According to BLYP, intermetallic CoIn2 in Cmc21 (7.5 GPa) (remark: doubtful: it includes the strain energy of another functional's geometry) has an enthalpy difference with respect to the Fddd structure of 57.25 meV atom⁻¹.